Calculations on monoclinic Ag8Al2Sn (space group C2/m, No. 12) with r2SCAN yield an elastic constant (C11) of 145 GPa, an elastic constant (C12) of 90.2 GPa, an elastic constant (C13) of 65.7 GPa, an elastic constant (C22) of 119 GPa, an elastic constant (C23) of 86.5 GPa and an elastic constant (C33) of 145 GPa.
Calculations on tetragonal AsTiZr (space group I4/mmm, No. 139) with r2SCAN yield an elastic constant (C11) of 218 GPa, an elastic constant (C12) of 123 GPa, an elastic constant (C13) of 88.0 GPa, an elastic constant (C33) of 270 GPa, an elastic constant (C44) of 70.5 GPa and an elastic constant (C66) of 130 GPa.
With r²SCAN+rVV10, we obtain for ethylene glycol (C2H6O2) an elastic constant (C44) of 4.2 GPa, an elastic constant (C55) of 12.9 GPa and an elastic constant (C66) of 10.2 GPa.
With r2SCAN, we obtain for hexagonal Ba(ClO4)2·3H2O (space group P6_3/m, No. 176) an elastic constant (C11) of 46.4 GPa, an elastic constant (C12) of 21.2 GPa, an elastic constant (C13) of 12.9 GPa, an elastic constant (C33) of 61.4 GPa and an elastic constant (C44) of 5.5 GPa.
With r2SCAN, we obtain for monoclinic P2RhSe3Y6 (space group C2/m, No. 12) an elastic constant (C44) of 71.0 GPa, an elastic constant (C55) of 40.1 GPa, an elastic constant (C66) of 41.0 GPa, an elastic constant (C15) of 11.9 GPa, an elastic constant (C25) of -5.8 GPa and an elastic constant (C35) of -4.2 GPa.
Calculations on triclinic F2MgMnO8P2V (space group P-1, No. 2) with r²SCAN+U yield an elastic constant (C11) of 178 GPa, an elastic constant (C12) of 57.4 GPa, an elastic constant (C13) of 64.7 GPa, an elastic constant (C22) of 282 GPa, an elastic constant (C23) of 74.7 GPa and an elastic constant (C33) of 159 GPa.
With r²SCAN+rVV10, we obtain for La6As3PSe2 (space group C2/m) an elastic constant (C46) of -10.3 GPa.
With r2SCAN, we obtain for monoclinic Ce4Rh4Si3 (space group C2/c, No. 15) an elastic constant (C44) of 45.7 GPa, an elastic constant (C55) of 40.3 GPa, an elastic constant (C66) of 35.9 GPa, an elastic constant (C15) of -10.2 GPa, an elastic constant (C25) of 18.0 GPa and an elastic constant (C35) of -6.1 GPa.
Calculations on orthorhombic Rh4Sc3Si4 (space group Immm, No. 71) with r2SCAN yield an elastic constant (C11) of 231 GPa, an elastic constant (C12) of 128 GPa, an elastic constant (C13) of 126 GPa, an elastic constant (C22) of 298 GPa, an elastic constant (C23) of 99.5 GPa and an elastic constant (C33) of 309 GPa.
With r²SCAN+rVV10, we obtain for orthorhombic Br3RbYb (space group Pnma, No. 62) an elastic constant (C11) of 40.9 GPa, an elastic constant (C12) of 14.1 GPa, an elastic constant (C13) of 20.9 GPa, an elastic constant (C22) of 45.6 GPa, an elastic constant (C23) of 14.8 GPa and an elastic constant (C33) of 26.9 GPa.
Calculations on CuSeO3 (space group P21/m) with r²SCAN+rVV10 yield an elastic constant (C46) of -9.7 GPa.
Calculations on orthorhombic Ag2S4SiZn (space group Pmn2_1, No. 31) with r2SCAN yield an elastic constant (C44) of 15.6 GPa, an elastic constant (C55) of 18.5 GPa and an elastic constant (C66) of 15.9 GPa.
With r2SCAN, we obtain for tetragonal CoHoIn5 (space group P4/mmm, No. 123) an elastic constant (C11) of 139 GPa, an elastic constant (C12) of 44.8 GPa, an elastic constant (C13) of 50.3 GPa, an elastic constant (C33) of 137 GPa, an elastic constant (C44) of 35.5 GPa and an elastic constant (C66) of 44.1 GPa.
Calculations on hexagonal LaNiSb (space group P6_3/mmc, No. 194) with r2SCAN yield an elastic constant (C11) of 144 GPa, an elastic constant (C12) of 91.9 GPa, an elastic constant (C13) of 57.4 GPa, an elastic constant (C33) of 108 GPa and an elastic constant (C44) of 44.0 GPa.
Calculations on tetragonal CrIn3Ti4 (space group P4/mmm, No. 123) with r2SCAN yield an elastic constant (C11) of 193 GPa, an elastic constant (C12) of 60.6 GPa, an elastic constant (C13) of 93.2 GPa, an elastic constant (C33) of 125 GPa, an elastic constant (C44) of 78.7 GPa and an elastic constant (C66) of 56.9 GPa.
Calculations on B2 AlPd (space group Pm-3m, No. 221) with r2SCAN yield an elastic constant (C11) of 213 GPa, an elastic constant (C12) of 151 GPa and an elastic constant (C44) of 93.0 GPa.
With r2SCAN, we obtain for orthorhombic EuPdSn (space group Pnma, No. 62) an elastic constant (C44) of 31.6 GPa, an elastic constant (C55) of 19.7 GPa and an elastic constant (C66) of 24.9 GPa.
With r2SCAN, we obtain for monoclinic Al2Pd8S (space group C2/m, No. 12) an elastic constant (C44) of 38.8 GPa, an elastic constant (C55) of 37.2 GPa, an elastic constant (C66) of 49.0 GPa, an elastic constant (C15) of -18.9 GPa, an elastic constant (C25) of 18.9 GPa and an elastic constant (C35) of -1.8 GPa.
With r2SCAN, we obtain for Na2GeTeO6 (space group P-31c) an elastic constant (C11) of 245 GPa, an elastic constant (C12) of 103 GPa, an elastic constant (C13) of 30.8 GPa, an elastic constant (C33) of 117 GPa, an elastic constant (C44) of 29.3 GPa and an elastic constant (C15) of 8.3 GPa.
Calculations on monoclinic Co2Y5 (space group C2/c, No. 15) with r2SCAN yield an elastic constant (C46) of -2.4 GPa.
Calculations on Y3CoZn (space group P-1) with r2SCAN yield an elastic constant (C11) of 74.2 GPa, an elastic constant (C12) of 34.2 GPa, an elastic constant (C13) of 37.5 GPa, an elastic constant (C22) of 82.6 GPa, an elastic constant (C23) of 40.9 GPa and an elastic constant (C33) of 93.9 GPa.
With r2SCAN, we obtain for hexagonal Al2CaCu3 (space group P6/mmm, No. 191) an elastic constant (C11) of 141 GPa, an elastic constant (C12) of 59.0 GPa, an elastic constant (C13) of 62.0 GPa, an elastic constant (C33) of 194 GPa and an elastic constant (C44) of 65.5 GPa.
Calculations on Sr3CuRhO6 (space group C2/c) with r2SCAN yield an elastic constant (C44) of 56.2 GPa, an elastic constant (C55) of 75.2 GPa, an elastic constant (C66) of 49.5 GPa, an elastic constant (C15) of 8.0 GPa, an elastic constant (C25) of -5.0 GPa and an elastic constant (C35) of -7.3 GPa.
Calculations on trigonal Al2Pd2Zn (space group P-3m1, No. 164) with r2SCAN yield an elastic constant (C11) of 200 GPa, an elastic constant (C12) of 100 GPa, an elastic constant (C13) of 93.9 GPa, an elastic constant (C33) of 248 GPa, an elastic constant (C44) of 53.2 GPa and an elastic constant (C14) of -14.7 GPa.
With r2SCAN, we obtain for cubic Ge7Ir3 (space group Im-3m, No. 229) an elastic constant (C11) of 292 GPa, an elastic constant (C12) of 98.8 GPa and an elastic constant (C44) of 104 GPa.
With r²SCAN+U, we obtain for triclinic NiO12Te4 (space group P1, No. 1) an elastic constant (C44) of 49.7 GPa, an elastic constant (C55) of 55.4 GPa, an elastic constant (C66) of 132 GPa, an elastic constant (C14) of 9.9 GPa, an elastic constant (C15) of 7.2 GPa and an elastic constant (C16) of 2.3 GPa.
Calculations on Zr6ZnSn (space group Pm-3) with r2SCAN yield an elastic constant (C11) of 191 GPa, an elastic constant (C12) of 57.6 GPa and an elastic constant (C44) of 48.2 GPa.
Calculations on monoclinic GaScZn11 (space group C2/m, No. 12) with r2SCAN yield an elastic constant (C11) of 137 GPa, an elastic constant (C12) of 59.7 GPa, an elastic constant (C13) of 66.4 GPa, an elastic constant (C22) of 167 GPa, an elastic constant (C23) of 66.8 GPa and an elastic constant (C33) of 163 GPa.
With r2SCAN, we obtain for monoclinic Dy2Fe12P7 (space group Pm, No. 6) an elastic constant (C44) of 88.6 GPa, an elastic constant (C55) of 83.3 GPa, an elastic constant (C66) of 89.8 GPa, an elastic constant (C15) of -4.2 GPa, an elastic constant (C25) of 4.5 GPa and an elastic constant (C35) of 1.0 GPa.
With r2SCAN, we obtain for tetragonal AlNi9Sn2 (space group P4/mmm, No. 123) an elastic constant (C11) of 276 GPa, an elastic constant (C12) of 144 GPa, an elastic constant (C13) of 154 GPa, an elastic constant (C33) of 256 GPa, an elastic constant (C44) of 118 GPa and an elastic constant (C66) of 118 GPa.
With r2SCAN, we obtain for Y2IrIn8 (space group P4/mmm) an elastic constant (C11) of 130 GPa, an elastic constant (C12) of 42.7 GPa, an elastic constant (C13) of 48.5 GPa, an elastic constant (C33) of 120 GPa, an elastic constant (C44) of 32.1 GPa and an elastic constant (C66) of 30.9 GPa.
Calculations on monoclinic Te3TiZr (space group P2_1/m, No. 11) with r²SCAN+rVV10 yield an elastic constant (C46) of 8.8 GPa.